First-principles data

| compound | symmetry | method | magnetic moment [μB/atom] |
|---|---|---|---|
| VPt3Se6Te2 | P3m1 | LDA | 0.13 |
| Zr2MoB6 | P6/mmm | r2SCAN | 0.07 |